DFT results

According to r2SCAN, harmonic, HgGaSbTe (space group R3m) (element: Hg) has a 1D u<sub>rms</sub>(Hg) at 298 K (r2SCAN) of 0.183 angstrom.